First-principles data

Compound  Symmetry  Theory  Remark  Result
Fe2B  Fddd  r²SCAN  -  electronic density of states at the Fermi level N(EF) 0.53 per eV per atom
ZrAg2Sr2S5  C2/m, no. 12  r²SCAN + SOC  The undoped crystal's own electrons and holes change the coefficient by 10 μV/K or more up to 10¹⁸ per cm³ at 600 K and up to 10¹⁹ at 900 K, and the second set's often at heavier doping and lower temperature too. Those values, of which some even have their sign reversed, hang on the gap, and on giving electrons and holes the same relaxation time. r2SCAN usually makes a gap too narrow. HSE06 gives these bands a gap of 1.16 eV  intrinsic conductivity normalised by the relaxation time τ at 300 K 1.3e-05 ×10¹⁸ per Ω m s; intrinsic conductivity normalised by the relaxation time τ at 600 K 0.013 ×10¹⁸ per Ω m s; intrinsic conductivity normalised by the relaxation time τ at 900 K 0.17 ×10¹⁸ per Ω m s
TiSr3O5  I4/mcm, no. 140  r²SCAN  -  E_form -3.2 eV atom⁻¹
C26H38N4O8P2  P-1, no. 2  r²SCAN+rVV10  -  n(O 2p) per atom summed over filled states 5.0; band center ε_2p − E_VBM of occupied O states -3.50 eV; n(N 2p) per atom summed over filled states 3.2; band center ε_2p − E_VBM of occupied N states -5.88 eV